Calculated properties

We ran r2SCAN meta-GGA on monoclinic Ca4Ga5As (Pm) and found that its unit-cell volume (80 atoms) is 1818 Å³.